First-principles data

Task: estimate the r2SCAN meta-GGA result for Ni5As4 (C2/m).
Answer: unscreened intraband plasma energy 3.94 eV, lowest principal unscreened plasma frequency 3.21 eV, lowest plasmon excitation energy 19.62 eV, localised surface plasmon Q factor (−ε1/ε2) for 633 nm light 0.42, fraction of incident sunlight absorbed by an opaque specimen 37 % and visible light transmission (VLT) through a 10 nm film 29 %

Task: estimate the DFT (PBEsol) result for CuIrBa2 (R3m, rhombohedral) (-0.75% (0001) biaxial strain).
Answer: V/N 33 A^3/atom

Q: What does r²SCANh give for trigonal NbLiO3?
A: The heat of formation is -2.8 eV per atom.
In the lab, NbLiO3 (R3c) shows a formation enthalpy of -1338 kJ/mol.

Q: What does r2SCAN meta-GGA give for VTaSi2As2 (P4mm, tetragonal) (+1.2% (110) biaxial strain)?
A: The V/N is 15 A^3/atom.

Q: What does r²SCAN+U give for MnBa3Sb2O9 (P-3m1, trigonal)?
A: The log-log slope of magnetic moment versus volume is 0.07 and the bulk modulus under hydrostatic loading is 137 GPa.

Task: estimate the HSE06 hybrid DFT result for ZrCu2Cs2Te4 (C222, orthorhombic) (-1.5% (001) biaxial strain).
Answer: calculated min. direct gap 2.409 eV, energy relative to the unstrained structure 2.701 meV/atom and mean in-plane stress σ∥ (positive = tensile) -0.719 GPa

Q: What does rVV10 give for Ca2N2H (C2/c) (remark: doubtful: it includes the strain energy of another functional's geometry)?
A: The heat of formation is -0.7 eV per atom.

Task: estimate the DD-RSH-CAM result for In2AgNaS4 (I-4, tetragonal).
Answer: calculated min. direct gap 2.879 eV

Q: What does TASK give for La3Ti2Ge4N11 (P4bm)?
A: The calculated offset of the lowest direct gap above the band gap from the TASK meta-GGA is 0.05 eV.

Task: estimate the r²SCAN+rVV10 result for CuCs2Br4 (Pnma, orthorhombic).
Answer: vibrational free energy F_vib at T = 50 K 13 meV/atom, vibrational free energy F_vib at T = 100 K 2 meV/atom, vibrational free energy F_vib at T = 200 K -36 meV/atom, vibrational free energy F_vib at T = 298 K -86 meV/atom, vibrational free energy F_vib at T = 600 K -282 meV/atom and vibrational free energy F_vib at T = 1000 K -602 meV/atom

Q: What does r2SCAN meta-GGA give for KCu2H3Se2O10 (C2/m) (remark: has imaginary modes; without LO-TO splitting)?
A: The highest Γ-point phonon frequency is 3553 1/cm.

Task: estimate the r²SCAN shifted to the HSE06 gap result for Ca3Ce2HfN6 (C2/m).
Answer: refractive index at 589 nm normal to the ab plane 2.90, na(589 nm) 3.39 and refractive index along the b axis at 589 nm 3.40

Q: What does r2SCAN meta-GGA give for paulmooreite (Pb2As2O5) (remark: without LO-TO splitting)?
A: The highest Γ-point phonon frequency is 759 1/cm.

Q: What does r2SCAN meta-GGA give for Ga3InAu (P2_1/m, monoclinic)?
A: The ρλ figure of merit along the worst transport axis is 15.1 ×10⁻¹⁶ Ω m².

Q: What does DFT-LDA give for Co4PdCu (P-6) (remark: without LO-TO splitting)?
A: The highest Γ-point phonon frequency is 296 1/cm.

Q: What does r2SCAN meta-GGA give for Zn3Ir4Si (I4/mmm, tetragonal)?
A: The D(EF) with spin-orbit interaction is 0.24 per eV per atom and the SOC-corrected cohesive energy is 4.70 eV per atom.